Computed values

Task: estimate the r2SCAN result for tetragonal Pt4ZnAl3 in I4/mmm.
Answer: energy above hull (E_hull) 80 meV atom⁻¹, atomization energy per atom 5.28 eV atom⁻¹, Fermi-level density of states 0.30 per eV per atom, bare electronic specific heat coefficient γ 5.68 mJ/(mol K²), D_calc 13.46 g/cm³ and formation energy E_f calculated with spin–orbit coupling (SOC) -0.884 eV atom⁻¹

Task: estimate the r2SCAN+rVV10 result for a-Se0.7Te0.25P0.05 (remark: a learned potential made the glass).
Answer: S_vib(300 K) 5.46 k_B per atom and zero-point energy 23.6 meV atom⁻¹

Task: estimate the r2SCAN result for Pd6Ag5Bi in Immm.
Answer: energy above hull (E_hull) 7 meV atom⁻¹, atomization energy per atom 3.57 eV atom⁻¹, Fermi-level density of states 0.28 per eV per atom, bare electronic specific heat coefficient γ 8.0 mJ/(mol K²), D_calc 11.52 g/cm³ and formation energy E_f calculated with spin–orbit coupling (SOC) -0.113 eV atom⁻¹

Q: What does PBEsol+DMFT give for orthorhombic BaCu3O4 in Cmmm (-0.75% uniaxial deformation along [100])?
A: The electronic specific-heat coefficient γ is 21.976 mJ/(mol K²).

Q: What does r2SCAN+rVV10 give for monoclinic hafnium triselenide (HfSe3) in P21/m?
A: The phonon entropy Sph(50 K) is 19.6 J/(mol K), the phonon entropy Sph(100 K) is 56.4 J/(mol K), the phonon entropy Sph(200 K) is 112.8 J/(mol K), the phonon entropy Sph(298 K) is 149.6 J/(mol K), the phonon entropy Sph(600 K) is 217.6 J/(mol K) and the phonon entropy Sph(1000 K) is 268.4 J/(mol K).

Task: estimate the r2SCAN+rVV10 result for a-SnZnInOx (Sn:Zn:In = 38:36:26) (remark: a learned potential made the glass).
Answer: S_vib(300 K) 2.60 k_B per atom and zero-point energy 63.0 meV atom⁻¹

Q: What does PBEsol+DMFT give for cubic ZrPdNiAl in F-43m?
A: The electronic specific-heat coefficient γ is 8.204 mJ/(mol K²).

In the lab, unstrained Mo2B (I4/mcm) shows a Sommerfeld coefficient of 8.52 mJ/(mol K²).
Q: What does PBEsol+DMFT give for CuAl2-type dimolybdenum boride (Mo2B) (-1.5% biaxial strain parallel to (100))?
A: The electronic specific-heat coefficient γ is 5.616 mJ/(mol K²).

Task: estimate the r2SCAN result for tetragonal YNbGe in I4/mmm.
Answer: energy above hull (E_hull) 31 meV atom⁻¹, atomization energy per atom 5.53 eV atom⁻¹, Fermi-level density of states 0.57 per eV per atom, bare electronic specific heat coefficient γ 4.05 mJ/(mol K²) and D_calc 6.67 g/cm³

Task: estimate the r2SCAN+rVV10 result for a-Si0.5Mg0.27Al0.23O1.61 (remark: a learned potential made the glass).
Answer: S_vib(300 K) 1.73 k_B per atom and zero-point energy 94.8 meV atom⁻¹

Q: What does r2SCAN give for monoclinic Li4(OH)3Br in P21/m?
A: The phonon entropy Sph(50 K) is 18 J/(mol K), the phonon entropy Sph(100 K) is 51 J/(mol K), the phonon entropy Sph(200 K) is 120 J/(mol K), the phonon entropy Sph(298 K) is 184 J/(mol K), the phonon entropy Sph(600 K) is 328 J/(mol K) and the phonon entropy Sph(1000 K) is 449 J/(mol K).

Task: estimate the PBEsol+DMFT result for 1T-vanadium diselenide (VSe2) (under 0.5 GPa pressure).
Answer: electronic specific-heat coefficient γ 11.631 mJ/(mol K²)